Simulation summary

BaCaYAlPo5 (space group Cmc21); r²SCAN; volume of the unit cell: 1314 Å³; number of formula units Z: 4
NbOs$_3$ (space group Pm$\bar{3}$m, No. 221); PBEsol; volume of the unit cell: 58.85 Å³; number of atoms in the cell: 4